Crystal	Symmetry	Case	Functional	Energy gap of the paramagnetic phase in the DMFT optical-response calculation [eV]	DMFT reflectance at 5000 nm [%]	DMFT absorption coefficient at 5000 nm [per μm]	Optical spectral weight ratio SW_DMFT/SW_band (0.5 eV cutoff) [%]	Fraction of incident solar energy absorbed by the flat metal surface in DMFT [%]	Visible light transmittance of a 10 nm metal film (DMFT) [%]
ZnMn4Fe3N8	P-4m2	j: 1.2, double counting: fixed, bands: r2scan, kelvin: 600, wavelength: 5000	r2SCAN+DMFT at 600 K with J = 1.2 eV, no U on the anions and a fixed double counting	0.0	81	24.1	95	42	32